First-principles data

With BEEF-vdW, we obtain for Ga<sub>6</sub>IrSeTe (P-6) (remark: doubtful: it includes the strain energy of another functional's geometry) an energy relative to the P-62c ordering of 3.508 meV atom⁻¹.